V3TaHf2C4 in C2, monoclinic was studied in HISS+SOC, where its unit-cell volume equals 244.4 Å³ and its number of formula units Z equals 2. Cu2MgGeSe4 in I-42m was studied in PBEsol, where its cell volume equals 356.3 Å³, its number of formula units Z equals 2 and its volume per atom equals 22.27 Å³.